Calculated properties

[r2SCAN] V4AuZnC2 (P-6m2, hexagonal): avg. Bader vol. (V) = 9.4 Å^3, avg. Bader vol. (Au) = 20.5 Å^3, avg. Bader vol. (Zn) = 17.4 Å^3, avg. Bader vol. (C) = 10.5 Å^3